First-principles data

1. Ni2CuSi (I4/mmm): PET-OMat-S (machine-learned potential) cell volume (8 atoms) 88.01 Å³
2. SbYZn₅ (P4/mmm, no. 123): r²SCAN unit-cell volume 140.2 Å³, number of atoms in the cell 7
3. Bi₂InSbSe₅Te (Cm, no. 8): PBE+D3(BJ) conventional cell volume (Z = 2) 564.8 Å³, volume per atom 28.24 Å³
4. BiGa3N4 (Pmm2): MS-B86bl conventional cell volume 107.7 Å³, number of atoms in the cell 8
5. alpha-O₄TeV: GGA-PBEsol cell volume (24 atoms) 294.4 Å³
6. S₆Sn₂V (R3̄, no. 148): rVV10 unit cell volume (hexagonal axes) 588.2 Å³, number of formula units Z 3
7. CsRbSnClF3 (Pnma): r²SCAN+rVV10 unit-cell volume 663.6 Å³, number of atoms in the cell 28
8. O₄WY (I4₁/a, no. 88): PET-MAD-S 1.6 (machine-learned potential) cell volume 301.3 Å³, number of atoms in the cell 24